First-principles data

When the silicon–vacancy complex (Si_Al–V_Al) in theta-Al₂O₃ is calculated with PBE0 (remark: v_Al(-3) may not be converged), the binding energy (positive if they attract) (Si_Al(+1) + v_Al(-3) → Si_Al–v_Al(-2)) is 1.48 eV.